Calculated properties

We ran HSE06 on Pt10CuNi (P2/m) and found that its DOS near E_F (about ±0.4 eV) is 0.619 states/eV per atom, its spin polarization around the Fermi energy is 1.75 % and its maximum local spin moment is 1.525 Bohr magnetons.
We ran r2SCAN on Pt3Cd (R-3m) and found that its DOS near E_F (about ±0.4 eV) is 0.792 states/eV per atom and its largest normal-mode wavenumber at the simulation cell's Brillouin-zone center is 187.9 cm^-1.
When the point defect Ga_Au in AuCu2Zn (I4/mmm) (on 1 of 8 sublattice sites) is calculated with r2SCAN, the DOS near E_F (about ±0.4 eV) is 0.283 states/eV per atom.
We ran SG4 on Ta8Nb2VMo (I4/mmm) and found that its DOS near E_F (about ±0.4 eV) is 1.300 states/eV per atom.